First-principles data

Co1 Pt3 Si4 Y2 in P-4m2 by GGA-PBEsol -> unit cell volume 163.1 Å³, number of atoms in the cell 10
Lu2 S2 Se1 in Immm by r²SCAN+rVV10 -> unit cell volume (Z = 2) 252.1 Å³